DFT results

Compound; Symmetry; Functional; Result
PbSnSb2Te2; P3m1; GGA-PBEsol; "volume of the unit cell 565.7 Å³; number of atoms in the cell 18"
SiI₄; #205; GGA-PBE; volume of the conventional unit cell (Z = 8) 2267 Å³
Ba₂CuInS₄ (barium copper indium sulfide); #14; r²SCAN; "volume of the conventional unit cell 825.3 Å³; number of formula units Z 4"
Li₄Ni₂Fe₅O₁₂ (lithium nickel iron oxide); #4; r2SCANh; unit cell volume (46 atoms) 421.8 Å³
Sr4Hf3NbO12; P-1; GGA-PBEsol; volume of the conventional unit cell (Z = 1) 265.9 Å³
In4SbAs3; P-43m; r2SCAN+rVV10; "unit cell volume 237.8 Å³; number of atoms in the cell 8"
In3PAs2; Imm2; GGA-PBEsol; "unit-cell volume 327.0 Å³; number of formula units Z 2; volume per atom 27.25 Å³"
PoSeS; P21/m; r2SCAN+rVV10; "conventional cell volume 167.0 Å³; number of atoms in the cell 6"
Hg4Mg6S2TeSe7; Pm; r²SCAN; "unit-cell volume 547.2 Å³; number of formula units Z 1"
Sr5Bi2S8; C2/m; HSE06+D3; "cell volume 800.1 Å³; number of formula units Z 2"
InAl₂P₃ (indium aluminum phosphide); #119; r²SCAN; "unit cell volume 265.0 Å³; number of formula units Z 2; volume per atom 22.08 Å³"
In₄GaAs₂Sb₃; #8; PBE+D3; "unit cell volume 636.9 Å³; number of formula units Z 2"